Computed values

r²SCAN predicts that PdCo2V (R-3m) has a magnetic moment of 0.28 Bohr magnetons per atom.